| Formula | Symmetry | System | Functional | Remark | Result |
|---|---|---|---|---|---|
| monoclinic Y2MoO6(010) grown on fluorite ThO2(110) | - | - | r2SCAN+rVV10 with HSE06 band edges | - | VBO (Y2MoO6 relative to ThO2) -0.572 eV; CBO (Y2MoO6 relative to ThO2) -3.27 eV |
| indium sesquiselenide | I41md, no. 109 | - | r2SCAN+rVV10 | - | K/μ 1.90; compressional wave velocity 2.62 km/s; sound velocity vT (shear mode) 1.46 km/s; average sound speed v_avg 1.63 km/s; characteristic Debye temperature Θ 151 K; minimum lattice thermal conductivity κ_min 0.30 W m-1 K-1 |
| Ga5As3Se3 | Pmm2, no. 25 | temp. 600 K | r2SCAN+rVV10 | - | ω at 50% κph accumulation (100 nm grains) 60 cm⁻¹; ω at 90% κph accumulation (100 nm grains) 134 cm⁻¹ |
| Rb2NaZnF6 (rubidium sodium zinc fluoride) | Fm-3m, no. 225 | - | PET-MAD-S 1.6 (machine-learned potential) | - | wavenumber of the lowest-lying optical phonon at the Brillouin zone centre (negative if imaginary) 90.61 cm⁻¹ |
| C6H4O2NCl | P-1 | - | r2SCAN+rVV10 | - | hole effective mass at 21° from the normal to the ac plane 6.2 mₑ; effective mass of holes at an angle of 10° to [011] 10 mₑ; effective mass of holes at an angle of 22° to [10−1] 39 mₑ |
| zirconyl sulphate | Pnma, no. 62 | - | r2SCAN shifted to the HSE06 gap | - | absorption threshold for vertical transitions at α = 1 μm⁻¹ 5.40 eV; calculated excess of the optical onset over the energy gap 0.02 eV; absorption threshold for vertical transitions at α = 10 μm⁻¹ 5.44 eV; absorption coefficient at 589 nm from direct transitions 0.00 per μm; η_max of an ideal 0.5 μm thick solar cell (direct transitions only) 0.0 % |
| Nb-Ga compound Nb7Ga3 | C2/m, no. 12 | - | r2SCAN | - | avg. Bader charge (Nb) 0.39 e; avg. Bader charge (Ga) -0.91 e |
| Th2Pd | I4/mcm | - | PBEsol + SOC | - | superconducting gap Δ 0.32 meV; relative variation of the superconducting energy gap Δ 24 %; London penetration length 77 nm; superconducting coherence length 120 nm; electronic specific heat coefficient γ including electron-phonon enhancement 14 mJ/(K² mol of formula units); sum of the spin-up and spin-down DOS at the Fermi energy 1.16 per eV per atom |
| Hf-Ti-Mo compound HfTiMo2 | Fm-3m, no. 225 | - | SevenNet-0 (machine-learned potential) | - | wavenumber of the lowest-lying optical phonon at the Brillouin zone centre (negative if imaginary) -29.42 cm⁻¹ |
| V4O5F7 | P1, no. 1 | - | r2SCAN+U shifted to the HSE06 gap | - | 589 nm refractive index along an indicatrix axis inclined at 43° to a 1.69; n (λ = 589 nm, E at 49° to b) 2.01; RI at 589 nm (21° from the c axis) 2.23 |
| C10H11N3O3 | P-1 | - | r2SCAN+rVV10 | - | per-atom electron population of the occupied C(2p) states 2.7; mean energy of the filled carbon 2p states measured from the valence band edge -4.91 eV; per-atom electron population of the occupied H(1s) states 0.7; mean energy of the filled hydrogen 1s states measured from the valence band edge -5.57 eV; per-atom electron population of the occupied O(2p) states 4.4; mean energy of the filled oxygen 2p states measured from the valence band edge -3.41 eV |
| Ru-Co compound Ru7Co | Fm-3m, no. 225 | - | PBEsol | - | polycrystalline Poisson's ratio ν (Hill average) 0.244; longitudinal sound speed in the polycrystalline material 7.045 km/s; polycrystalline transverse sound velocity 4.097 km/s; θD from the mean sound velocity 575.5 K |
| Y-Ru compound Y2Ru | I4/mmm, no. 139 | - | r2SCAN+rVV10 | - | electric field gradient Vzz at Y -1.16 ×10²¹ V/m²; EFG asymmetry parameter η at the Y site 0.00; electric field gradient Vzz at Ru 6.30 ×10²¹ V/m²; EFG asymmetry parameter η at the Ru site 0.00; unsigned quadrupole coupling constant (QCC) of Ru 70.1 MHz; highest zero-field quadrupole resonance frequency of the Ru nuclei 21.0 MHz |
| Rb2AgAuTe2 (rubidium silver gold telluride) | P-6m2, no. 187 | - | PBEsol | - | elastic constant C44 11.34 GPa; polycrystalline Poisson's ratio ν (Hill average) 0.275; longitudinal sound speed in the polycrystalline material 2.860 km/s; polycrystalline transverse sound velocity 1.593 km/s; θD from the mean sound velocity 164.6 K |
| Ti3N (titanium nitride) | P6322, no. 182 | (11-21)-oriented surface, outermost layer half a plane of N, subsurface 2 Ti | r2SCAN | - | average surface energy 2.30 J m⁻²; half the trace of the mean surface stress tensor (tensile positive) 1.3 N/m |
| clinoenstatite (MgSiO3) | P21/c | Li on Mg's site, site 4e at 0.24 0.01 0.46, in the growth that favours it most | r2SCAN with HSE06 band edges | further charges may be stable | E_f(q = 0, EF = E_VBM) 1.17 eV; E_f(q = -1, EF = E_VBM) 3.23 eV |